{"formula": "Cs3(SO4)F", "sg": "P-43m", "xc": "HSE06 hybrid DFT", "unit cell volume (9 atoms) [Å³]": 213.6}
{"formula": "Hf₄Zr₃N₈", "sg": "No. 12", "xc": "r2SCAN meta-GGA", "unit cell volume (30 atoms) [Å³]": 371.7}
{"formula": "ZrVC₂", "sg": "No. 123", "xc": "DFT (PBEsol)", "volume of the conventional unit cell (Z = 1) [Å³]": 43.36}
{"formula": "ScNbO₄", "sg": "No. 88", "xc": "DFT (PBE)", "unit cell volume [Å³]": 269.2, "number of atoms in the cell": 24}
{"formula": "HfZrTi₂O₈", "sg": "No. 21", "xc": "DFT (PBE)", "cell volume V (24 atoms) [Å³]": 313.5}
{"formula": "NaLiAs₂", "sg": "No. 14", "xc": "r2SCAN meta-GGA", "volume of the unit cell [Å³]": 345.9, "number of formula units Z": 4}
{"formula": "TiPdSi", "sg": "No. 216", "xc": "PET-OMat-S (machine-learned potential)", "unit cell volume (12 atoms) [Å³]": 202.6}
{"formula": "TlGaTe2", "sg": "I4/mcm", "xc": "PET-OMAD-S (machine-learned potential)", "unit cell volume [Å³]": 470.7, "number of formula units Z": 4}
{"formula": "Zn₂OS", "sg": "No. 4", "xc": "r2SCAN+rVV10", "conventional cell volume [Å³]": 1246, "number of formula units Z": 20, "volume per atom [Å³]": 15.58}
{"formula": "Sc₃AlAs₄S₁₆", "sg": "No. 82", "xc": "r2SCAN+D3(BJ)-ATM", "unit cell volume (Z = 2) [Å³]": 1201}
{"formula": "Lu₃BO₆", "sg": "No. 36", "xc": "DFT (PBE)", "unit cell volume [Å³]": 472.0, "number of formula units Z": 4, "volume per atom [Å³]": 11.80}
{"formula": "chalcopyrite ZnGeAs₂", "sg": "No. 122", "xc": "PET-OMat-S (machine-learned potential)", "conventional cell volume [Å³]": 376.9, "number of atoms in the cell": 16, "volume per atom [Å³]": 23.55}
{"formula": "Ba₃SrCo₂Pd₂N₂", "sg": "No. 69", "xc": "DFT (PBEsol)", "volume of the unit cell [Å³]": 856.1, "number of formula units Z": 4}
{"formula": "Sr₂NF", "sg": "No. 166", "xc": "DFT (PBE)", "cell volume (hexagonal axes) [Å³]": 232.1, "number of formula units Z": 3}
{"formula": "Bi4Se5", "sg": "C2/m", "xc": "r2SCAN+rVV10", "conventional cell volume (18 atoms) [Å³]": 541.8}
{"formula": "Zr₂AuP", "sg": "No. 38", "xc": "AM05", "volume of the unit cell [Å³]": 146.3, "number of formula units Z": 2}
{"formula": "HgSe", "sg": "No. 62", "xc": "r2SCAN meta-GGA", "conventional cell volume (8 atoms) [Å³]": 231.1}
{"formula": "BAlAs2", "sg": "P3m1", "xc": "DFT-LDA", "conventional cell volume [Å³]": 70.50, "number of atoms in the cell": 4}
{"formula": "NH4I", "sg": "P4/nmm", "xc": "r2SCAN+D4", "cell volume V [Å³]": 162.5, "number of atoms in the cell": 12}
{"formula": "KTmS₂", "sg": "No. 166", "xc": "r2SCAN meta-GGA", "unit-cell volume (hexagonal axes) [Å³]": 299.8, "number of formula units Z": 3}
{"formula": "VAgAl₂", "sg": "No. 123", "xc": "HISS+SOC", "unit cell volume [Å³]": 60.43, "number of formula units Z": 1}
{"formula": "CsRbNiBi2", "sg": "Cmcm", "xc": "PET-OMat-S+D3(BJ) (machine-learned potential)", "unit cell volume (Z = 4) [Å³]": 713.2, "volume per atom [Å³]": 35.66}
{"formula": "Al2PbBr6", "sg": "R3", "xc": "DFT-LDA", "cell volume V (hexagonal axes, Z = 3) [Å³]": 834.7}
{"formula": "B2 CoFe", "sg": "No. 221", "xc": "EAM (force field)", "volume of the unit cell [Å³]": 22.75, "number of atoms in the cell": 2}